Calculations on BeCdSi₂As₄ (space group I4̄, No. 82) (temp. 300 K) with r2SCAN yield a frequency below which heat is carried in 100 nm grains (50%) of 76 cm-1 and a frequency below which heat is carried in 100 nm grains (90%) of 164 cm-1. Calculations on SrY2Te4 (space group C2/m) with diffusion Monte Carlo on cohesion (with LDA's fixed nodes) yield a cohesive energy by diffusion Monte Carlo of 4.76 eV per atom. With r2SCAN, we obtain for Ca₂PtCuAl₄ (space group Amm2, No. 38) a reflectance (450 nm) of 52 %, a reflectance (550 nm) of 50 %, a reflectance (633 nm) of 51 % and a reflectance (650 nm) of 52 %. Calculations on Vac_F in SrCaF₄ (space group R3̄m, No. 166) (6c site at fractional coordinates (0, 0, 0.13), growth optimized for forming this defect) with r²SCAN with HSE06 band edges yield a formation energy with Fermi level at valence band top (charge +1) of -6.94 eV, a formation energy with Fermi level at valence band top (charge 0) of 0.58 eV and a formation energy with Fermi level at valence band top (charge -1) of 9.06 eV. Calculations on MgZn4Se2Te3 (space group R3m) with PBEsol+D3 yield an electron effective mass of 0.11 electron masses. With r2SCAN, we obtain for K₂Pb(OH)₆ (space group R3̄, No. 148) an energy above hull of 0.0 meV/atom, a cohesive energy of 3.64 eV/atom, a density of 3.94 g/cm³ and a formation energy with spin-orbit coupling of -1.249 eV/atom. With RPBE, we obtain for the Ca₂Rh₂In(1 1 1̄) surface (space group C2/c, No. 15) an adsorption energy of whole N2 in RPBE of -0.73 eV. With PBEsol, we obtain for CsRbYInO₄ (space group P2/m, No. 10) a lowest optical phonon at the zone centre (negative if imaginary) of 57.01 cm⁻¹, a mean electronic relative permittivity of 4.217 and a long-wavelength refractive index (mean over directions) of 2.054.